Calculated properties

We ran r²SCAN on Pr2SiO4(CN2) in P-1 and found that its volume of the conventional unit cell is 273.0 Å³ and its number of atoms in the cell is 20. When cubic strontium palladium phosphide SrPd<sub>6</sub>P<sub>2</sub> in Pa-3 is calculated with r²SCAN, the volume of the conventional unit cell (36 atoms) is 614.2 Å³.